WC predicts that Pb2Sn2STe3 [P4/mmm] has a cell volume V of 248.9 Å³, a number of atoms in the cell of 8 and a volume per atom of 31.11 Å³.
PBEsol predicts that VTaS4 [P2/c] has a unit cell volume (Z = 2) of 208.8 Å³.
r2SCAN predicts that beryllium silicate [I-4] has a unit cell volume of 119.1 Å³ and a number of atoms in the cell of 14.
GFN1-xTB (tight binding) predicts that rock-salt titanium monocarbide [Fm-3m] has a cell volume of 78.38 Å³ and a number of formula units Z of 4.
r2SCAN gives Li5MgZnAs3 [Cm] a unit-cell volume (20 atoms) of 339.8 Å³.
PBE gives WMoO6 [Amm2] a unit cell volume of 231.3 Å³ and a number of formula units Z of 2.
MACE-MPA-0 (machine-learned potential) gives Ag3Bi2 [C2/m] a unit cell volume (10 atoms) of 241.9 Å³.
PBEsol gives LaRu3Si2 [P6/mmm] a conventional cell volume (6 atoms) of 97.93 Å³.
SCAN predicts that Ru2GaAl [Fm-3m] has a volume of the conventional unit cell of 210.1 Å³, a number of formula units Z of 4 and a volume per atom of 13.13 Å³.
r2SCAN+rVV10 gives Dy5C2Br9 [P21/c] a unit-cell volume of 1784 Å³ and a number of formula units Z of 4.
HSEsol predicts that La3GaOS5 [Pnma] has a unit cell volume of 847.2 Å³ and a number of formula units Z of 4.
r2SCAN+rVV10 predicts that alpha-tin(II) sulfide has a unit cell volume of 196.5 Å³ and a number of atoms in the cell of 8.
r2SCAN predicts that Li2FeSiS4 [Pmn21] has a unit cell volume (16 atoms) of 310.7 Å³.
SevenNet-0 (machine-learned potential) gives Cu3Ga3S2O4 [P-1] a unit cell volume of 159.7 Å³, a number of formula units Z of 1 and a volume per atom of 13.31 Å³.
r2SCAN gives Be2Zn2Se3Te [R3m] a volume of the conventional unit cell (hexagonal axes) of 512.8 Å³, a number of atoms in the cell of 24 and a volume per atom of 21.37 Å³.
r2SCAN gives Ti6CuC4 [Cmcm] a cell volume (44 atoms) of 515.7 Å³.
r2SCAN predicts that iron diselenide [Pbca] has a cell volume V of 389.8 Å³ and a number of atoms in the cell of 24.
r2SCAN predicts that Li2VF6 [P2/m] has a cell volume (36 atoms) of 394.6 Å³.
r2SCAN gives lanthanum trialuminide [Pm-3m] a volume of the conventional unit cell of 87.60 Å³, a number of atoms in the cell of 4 and a volume per atom of 21.90 Å³.
HSE12 gives SrNiAuZn [R3m] a unit-cell volume (hexagonal axes, 12 atoms) of 262.4 Å³.
HSE06 predicts that HfCr2SiC4 [P3m1] has a unit cell volume of 90.85 Å³ and a number of formula units Z of 1.
MACE-MPA-0+D3(BJ) (machine-learned potential) predicts that InGeS3 [C2/m] has a volume of the unit cell (Z = 4) of 460.7 Å³ and a volume per atom of 23.04 Å³.
MACE-MPA-0 (machine-learned potential) gives InAlS3 [R32] a unit cell volume (hexagonal axes) of 601.1 Å³ and a number of atoms in the cell of 30.
PET-OMAD-S (machine-learned potential) gives Ta3V2Al6 [Cmmm] a conventional cell volume (Z = 2) of 339.6 Å³ and a volume per atom of 15.44 Å³.